compound; space group; case; method; remark; result; observed
tetragonal CuMg₃O₄; I4/mcm; -; r2SCAN, harmonic; -; "edge wavenumber ratio ν_high/ν_low for the first gap in the r2SCAN lattice vibration spectrum (1 in the absence of a gap) 1; zero-point vibrational energy (ZPVE) from the r2SCAN meta-GGA 68.3 meV per atom; lattice vibrational entropy (r2SCAN, T = 298 K) 124.8 J/(mol K)"; -
FeSi-type CrGe; -; uniaxial [111] strain of +1.5%, laterally clamped; PBEsol+DMFT; -; Sommerfeld constant 14.132 mJ/(mol K²); -
orthorhombic Cs₂Co₃S₄; Ibam; -; r²SCAN; -; "constant-volume heat capacity at 50 K 77.4 J/(mol K); constant-volume heat capacity at 100 K 138.6 J/(mol K); constant-volume heat capacity at 200 K 192.6 J/(mol K); constant-volume heat capacity at 298 K 208.8 J/(mol K); constant-volume heat capacity at 600 K 220.5 J/(mol K); constant-volume heat capacity at 1000 K 223.2 J/(mol K)"; -
rhombohedral YPd₄In₂Al; R3̄m; -; r²SCAN; -; "E_hull 62 meV per atom; cohesive energy per atom 4.38 eV atom⁻¹; electronic DOS g(EF) 0.38 per eV per atom; band-structure Sommerfeld coefficient γ_band 7.20 mJ/(mol K²); crystallographic density Dx 9.02 g/cm3"; -
rhombohedral GaAl₅N₅As; R3; -; PBEsol; -; "min. optical phonon freq. at Γ (imag. as negative) 137.2 cm-1; average electronic part of the relative permittivity 6.117; linear CTE α_avg (300 K) 3.885 ppm/°C; mode-averaged Grüneisen parameter at room temperature 0.774; CP(T = 300 K) 211.1 J/(mol K); entropy at 298.15 K 177.0 J/(mol K)"; -
monoclinic Ni₈GaSi₂; C2/m; -; r²SCAN; -; "E_hull 58 meV per atom; cohesive energy per atom 4.84 eV atom⁻¹; electronic DOS g(EF) 0.64 per eV per atom; band-structure Sommerfeld coefficient γ_band 16.6 mJ/(mol K²); crystallographic density Dx 8.30 g/cm3"; -
Mg2PtZn; Pmmn; -; r²SCAN; -; "E_hull 57 meV per atom; cohesive energy per atom 3.20 eV atom⁻¹; electronic DOS g(EF) 0.35 per eV per atom; band-structure Sommerfeld coefficient γ_band 3.32 mJ/(mol K²); crystallographic density Dx 7.94 g/cm3; formation energy per atom including spin-orbit coupling -0.540 eV atom⁻¹"; -
PtPd2Mg; P4/mmm; -; r²SCAN; -; "min. optical phonon freq. at Γ (imag. as negative) 123.7 cm-1; linear CTE α_avg (300 K) 11.67 ppm/°C; mode-averaged Grüneisen parameter at room temperature 2.163; CP(T = 300 K) 99.08 J/(mol K); entropy at 298.15 K 143.04 J/(mol K)"; -
B8 BaO; -; -; r²SCAN; -; "constant-volume heat capacity at 50 K 15.4 J/(mol K); constant-volume heat capacity at 100 K 31.0 J/(mol K); constant-volume heat capacity at 200 K 42.8 J/(mol K); constant-volume heat capacity at 298 K 46.4 J/(mol K); constant-volume heat capacity at 600 K 49.0 J/(mol K); constant-volume heat capacity at 1000 K 49.6 J/(mol K)"; BaO (Fm-3m): heat capacity = 47.3 J/(mol K) (298.15 K)
tetragonal Ca₂PdSi₂; P4/mbm; -; r²SCAN; -; "E_hull 94 meV per atom; cohesive energy per atom 4.17 eV atom⁻¹; electronic DOS g(EF) 0.22 per eV per atom; band-structure Sommerfeld coefficient γ_band 2.60 mJ/(mol K²); crystallographic density Dx 3.98 g/cm3"; -
orthorhombic BiO(NO₃); Pcca; -; r2SCAN+rVV10; -; "constant-volume heat capacity at 50 K 30.0 J/(mol K); constant-volume heat capacity at 100 K 58.8 J/(mol K); constant-volume heat capacity at 200 K 87.0 J/(mol K); constant-volume heat capacity at 298 K 103.2 J/(mol K); constant-volume heat capacity at 600 K 129.0 J/(mol K); constant-volume heat capacity at 1000 K 140.4 J/(mol K)"; -
a-MoSiB (atomic ratio Mo:Si:B = 62:10:28); -; -; r²SCAN; a learned potential made the glass; "vibrational entropy (300 K) 2.84 k_B per atom; ZPVE 54.6 meV per atom"; -
monoclinic Ca₅Sn₄; C2/m; -; r²SCAN; -; "E_hull 23 meV per atom; cohesive energy per atom 3.34 eV atom⁻¹; electronic DOS g(EF) 0.34 per eV per atom; band-structure Sommerfeld coefficient γ_band 7.11 mJ/(mol K²); crystallographic density Dx 4.03 g/cm3; formation energy per atom including spin-orbit coupling -0.734 eV atom⁻¹"; -
orthorhombic SrGaAs; Pnma; -; r2SCAN+rVV10; -; "constant-volume heat capacity at 50 K 29.4 J/(mol K); constant-volume heat capacity at 100 K 55.5 J/(mol K); constant-volume heat capacity at 200 K 69.0 J/(mol K); constant-volume heat capacity at 298 K 72.0 J/(mol K); constant-volume heat capacity at 600 K 74.1 J/(mol K); constant-volume heat capacity at 1000 K 74.7 J/(mol K)"; -
monoclinic Zr₂CuAs; P2₁/m; -; r²SCAN; -; "E_hull 18 meV per atom; cohesive energy per atom 5.35 eV atom⁻¹; electronic DOS g(EF) 0.66 per eV per atom; band-structure Sommerfeld coefficient γ_band 6.20 mJ/(mol K²); crystallographic density Dx 7.39 g/cm3"; -
trigonal Sc₃YAl₂N₆; P3̄m1; -; r²SCAN; -; "min. optical phonon freq. at Γ (imag. as negative) 99.12 cm-1; linear CTE α_avg (300 K) 8.584 ppm/°C; mode-averaged Grüneisen parameter at room temperature 1.943; CP(T = 300 K) 228.2 J/(mol K); entropy at 298.15 K 195.6 J/(mol K)"; -